{"compound": "TiO(SO4)", "space_group": "Pnma, No. 62", "method": "r²SCAN", "conventional cell volume (Z = 4) [Å³]": 384.4}
{"compound": "CaCrRh2", "space_group": "P4/mmm, No. 123", "method": "GGA-PBEsol", "volume of the conventional unit cell [Å³]": 63.27, "number of atoms in the cell": 4, "volume per atom [Å³]": 15.82}
{"compound": "ordered HgSe0.6Te0.4", "space_group": "Imm2, No. 44", "method": "Stillinger-Weber (force field)", "unit cell volume (20 atoms) [Å³]": 605.4}
{"compound": "GdZrSb", "space_group": "I4/mmm, No. 139", "method": "PET-OMat-S (machine-learned potential)", "cell volume [Å³]": 312.7, "number of formula units Z": 4}